Computed values

According to r²SCAN, La6InSb (space group #123) has a mean atoms-in-molecules (AIM) basin volume for La of 29.2 Å^3, a mean atoms-in-molecules (AIM) basin volume for In of 40.9 Å^3 and a mean atoms-in-molecules (AIM) basin volume for Sb of 41.0 Å^3. At the r²SCAN level, a (110)-oriented film of Co4Cu (about 12 Å thick ({210} on the underlying cubic axes)) shows a work function Φ of 4.37 eV. According to r2SCAN with HSE06 band edges, a Zr-for-Ga substitution in GaN (remark: further charges may be stable) has a transition level ε(+1/0) measured from the VBM of 3.17 eV and a transition level ε(+1/0) measured down from the CBM of 0.03 eV. According to PBEsol, Cu2SnTe3 (space group Imm2) (-1.6% biaxial strain in the (001) plane) has a lowest q = 0 optical phonon frequency ν_opt (minus sign if imaginary) of 45.23 cm^-1. At the HSE06 with spin–orbit coupling level, electrons in defect chalcopyrite ZnGa2Te4 (space group I-4) shows a Seebeck coefficient (1e+18 cm⁻³ doping, 600 K) of -561 μV K⁻¹, a Seebeck coefficient (1e+19 cm⁻³ doping, 600 K) of -367 μV K⁻¹, a Seebeck coefficient (1e+20 cm⁻³ doping, 600 K) of -196 μV K⁻¹ and a Seebeck coefficient (1e+21 cm⁻³ doping, 600 K) of -79 μV K⁻¹. According to r2SCAN+U, scaled to measurement, Mg4ZnO5 (space group I4/m) (ion: Mn2+, site: Mg) has a Mn²⁺ emission energy (r2SCAN+U) of 1.681 eV. At the r2SCAN+U level, MgNiO2 (space group #166) (at 600 K) shows a κL ∥ a (within one 100 nm grain) of 9.3 W/m·K, a b-axis κph within one 100 nm crystallite of 9.3 W/m·K and a κL along c in a single 100 nm grain of 6.2 W/m·K. At the r2SCAN with HSE06 band edges level, a Si-for-B substitution in Ba2Ho(BO3)2Cl (space group #11) (site 2e at 0.62 0.25 0.27, in the growth that favours it most) shows a defect formation enthalpy with the Fermi energy at midgap of 0.84 eV. According to r²SCAN, HfTi2IrAu2Al3 (space group #38) has an enthalpy of formation of -0.73 eV atom⁻¹. According to SevenNet-0 (machine-learned potential), TaMoRuPt (space group Ama2) has an enthalpy of formation of -0.33 eV atom⁻¹. According to r2SCAN+D3(BJ), C3H20N4S10 (space group #42) has a distance from S to its farthest first-shell neighbor of 1.727 angstrom. At the r2SCAN+rVV10 shifted to the HSE06 gap level, Na2LiY3Se6 (space group #12) shows a n(589 nm, E ⊥ ab) of 2.43, a RI at 589 nm (along a) of 2.58 and a RI at 589 nm (along b) of 2.58. At the r²SCAN level, C 1s in rhombohedral Ni3C (reference: graphite, in space group 194) shows a Fermi-referenced EB of 283.53 eV, a core-level binding energy shift of -0.87 eV, an initial-state BE shift of 0.44 eV and a core-hole screening contribution to the binding energy shift of -1.30 eV. At the r²SCAN level, a neutral Cs-site vacancy in CsMnCl3 (space group #221) (40-atom cell) shows a theoretical max. energy gap near EF of 3.616 eV and a theoretical HOMO-LUMO gap of 0.000 eV. At the r²SCAN level, Cs3MgH5 (space group I4/mcm) shows a K/G of 1.44, a speed of sound (longitudinal) of 2.71 km/s, a transverse acoustic velocity of 1.63 km/s, a Debye-averaged speed of sound of 1.80 km/s, a T_Debye of 185 K and a lower limit of lattice thermal conductivity of 0.39 W/m·K. At the revPBE level, hexagonal VB2 shows a C33 of 469 GPa, a C44 of 216 GPa and a C66 of 274 GPa.